r2SCAN gives RbTe2O6 [No. 12] (remark: without LO-TO splitting) a highest zone-center phonon of 819 cm-1.

r2SCAN predicts that CaSnP4O12 [No. 15] has a hole mass (along c) of 1.8 m_e and a hole mass (along b) of 2.6 m_e.

r2SCAN gives the (10-110) Ti5CN4 surface [No. 166] (remark: on (1 0 −1 10), with the saddle 0.19 eV below the gas) a barrier to splitting gaseous H2O in r2SCAN of 0.00 eV.

r2SCAN gives Fe4ZnGaC2 [No. 187] an electrons per atom (filled shells, Fe 3d) of 6.7, a band centre from the Fermi level (filled shells, Fe 3d) of -2.77 eV, an electrons per atom (filled shells, Zn 3d) of 10, a band centre from the Fermi level (filled shells, Zn 3d) of -7.24 eV, an electrons per atom (filled shells, Ga 4s) of 1.1 and a band centre from the Fermi level (filled shells, Ga 4s) of -7.29 eV.

r2SCAN+SOC gives Zn3In2S6 [P3m1] (remark: The undoped crystal's own electrons and holes change the coefficient by 10 μV/K or more up to 10¹⁹ per cm³ at 600 K and up to 10¹⁹ at 900 K, and the second set's often at heavier doping and lower temperature too. Those values, of which some even have their sign reversed, hang on the gap, and on giving electrons and holes the same relaxation time. r2SCAN usually makes a gap too narrow. HSE06 gives these bands a gap of 0.74 eV) a undoped Seebeck coefficient (a, 300 K) of -245 μV/K, a undoped Seebeck coefficient (a, 600 K) of -88 μV/K and a undoped Seebeck coefficient (a, 900 K) of -46 μV/K.

r2SCAN gives soluble anhydrite (CaSO4) [No. 181] (temperature: 300 K) a lattice thermal conductivity (a) of 2.2 W/(m K) and a lattice thermal conductivity (b) of 2.2 W/(m K). In experiments on CaSO4 (anhydrite, Cmcm), the thermal conductivity is 4.76 W/(m K) (polycrystal, 298 K, mineral aggregate, average over orientations).

r2SCAN with HSE06 band edges predicts that a fluorine-for-selenium substitution in argyrodite Cu8SiSe6 [No. 31] (lattice site 2a (0 0.5 0.61), growth environment most favourable for its incorporation) (remark: By its imaginary polar vibration the perfect crystal would distort at 0 K, and these numbers are for the undistorted form) has a formation energy with Fermi level in mid gap of 0.74 eV.

r2SCAN predicts that CaLaAgIn [No. 216] (remark: metallic, and in good metals electrons carry most of the heat) has a bulk over shear modulus of 2.61, a longitudinal sound speed of 3.49 km/s, a transverse sound speed of 1.75 km/s, a mean sound speed of 1.97 km/s, a Debye temperature of 192 K and a minimum lattice thermal conductivity of 0.42 W/(m K).

r2SCAN gives TiMoC2 [No. 166] a states at the Fermi level of 0.31 per eV per atom.

r2SCAN predicts that monoclinic CoAs2 has a rms displacement along one axis at 0 K (Co) of 0.035 Å and a rms displacement along one axis at 0 K (As) of 0.036 Å.

PBEsol gives a (110)-oriented slab of Sc4Ru3Si (thickness ≈ 9 Å, indices referred to the ordered cell, Ni substituted for the outermost Ru) a work function of 3.92 eV.

r2SCAN predicts that CuP2 [No. 14] has an electron mass (at 10° from c) of 0.52 m_e, an electron mass (along b) of 0.83 m_e and an electron mass (at 10° from the normal to the bc plane) of 0.96 m_e.

HSE06 gives SrMn2F6 [P-31m] a sizes of the largest moments within atomic spheres (Mn) of 4.28 μB.

r2SCAN gives Hf2FeIn [No. 123] a shear modulus of 48.1 GPa, a Young's modulus of 127 GPa, a Poisson ratio of 0.32, a density of 11.6 g/cm³, a hydrostatic bulk modulus of 120 GPa and a universal anisotropy index of 0.56.

HSE06 gives Cu2ZnZrSe4 [I-42m] a calculated smallest direct gap of 1.821 eV.

r2SCAN+SOC gives sulvanite Cu3NbTe4 (remark: The undoped crystal's own electrons and holes change the coefficient by 10 μV/K or more up to 10¹⁸ per cm³ at 900 K, and the second set's often at heavier doping and lower temperature too. Those values hang on the gap, and on giving electrons and holes the same relaxation time. r2SCAN usually makes a gap too narrow. HSE06 gives these bands a gap of 1.41 eV) a undoped Seebeck coefficient (600 K) of 315 μV/K and a undoped Seebeck coefficient (900 K) of 217 μV/K.